Sr$_4$O$_2$(SO$_4$)S in P1, no. 1; DFT (r2SCAN); unit cell volume: 1288 Å³; number of atoms in the cell: 72